Ag2CuSbS4 in I-42m, conduction electrons by HSE06 + spin-orbit coupling → highest power factor over relaxation time (300 K) 4.4 ×10¹⁰ W/(m K² s), highest power factor over relaxation time (600 K) 14 ×10¹⁰ W/(m K² s), highest power factor over relaxation time (900 K) 26 ×10¹⁰ W/(m K² s)
NaAu(SO4)2 in P21/c, electrons by HSE06 + spin-orbit coupling (remark: The electrons are so heavy that they may hop rather than move in bands, which the calculation assumes) → highest power factor over relaxation time (300 K) 5.9 ×10¹⁰ W/(m K² s), highest power factor over relaxation time (600 K) 4.2 ×10¹⁰ W/(m K² s), highest power factor over relaxation time (900 K) 3.0 ×10¹⁰ W/(m K² s)